Calculated properties

Within PBE, cubic Ti2RuSn (Fm-3m) is found to have a unit cell volume (16 atoms) of 270.7 Å³.
Within rigid-ion Morse (force field), alpha-cristobalite SiO2 (P41212) is found to have a unit cell volume of 159.4 Å³, a number of formula units Z of 4 and a volume per atom of 13.28 Å³.
Within HSE06, cubic Cr3Al2C (P4132) is found to have a unit cell volume (24 atoms) of 307.7 Å³.
monoclinic Nb3CrSb8 (Pm) was studied in r2SCAN, where its unit cell volume equals 273.4 Å³, its number of formula units Z equals 1 and its volume per atom equals 22.78 Å³.
Within r2SCAN, Mn2Ir5AlB2 (P4/mbm) is found to have a unit cell volume (Z = 2) of 253.4 Å³.
orthorhombic K2AuBr3Cl (Amm2) was studied in MACE-MPA-0 (machine-learned potential), where its unit cell volume equals 495.4 Å³ and its number of formula units Z equals 2.
Within PBEsol, monoclinic Zr6CN4O (C2) is found to have a unit cell volume of 287.6 Å³ and a number of formula units Z of 2.
Within rev-vdW-DF2, TeP2O6F2 (P-3) is found to have a unit cell volume (11 atoms) of 158.4 Å³.
B19 TiAu (Pmma) was studied in HISS, where its unit cell volume (Z = 2) equals 67.99 Å³ and its volume per atom equals 17.00 Å³.
RaSnF6 (R-3) was studied in vdW-DF-cx, where its unit cell volume (hexagonal axes, Z = 3) equals 369.6 Å³.
monoclinic Mg2V2O7 (C2/m) was studied in r2SCAN, where its unit cell volume equals 264.9 Å³, its number of formula units Z equals 2 and its volume per atom equals 12.04 Å³.
tetragonal V2Al (I4/mmm) was studied in HSE06, where its unit cell volume equals 83.33 Å³ and its number of formula units Z equals 2.
Within r²SCAN+rVV10, rhombohedral Li2MnSe2 (R-3m) is found to have a unit cell volume (hexagonal axes) of 625.5 Å³ and a number of atoms in the cell of 30.
Within r2SCAN, rhombohedral CaCN2 (R-3m) is found to have a unit cell volume (hexagonal axes, Z = 3) of 173.8 Å³ and a volume per atom of 14.48 Å³.
Within PBEsol, monoclinic Ti2Nb3N5 (C2/m) is found to have a unit cell volume of 200.8 Å³ and a number of formula units Z of 2.
SrY2O4 (Fd-3m) was studied in LDA, where its unit cell volume equals 892.8 Å³, its number of formula units Z equals 8 and its volume per atom equals 15.94 Å³.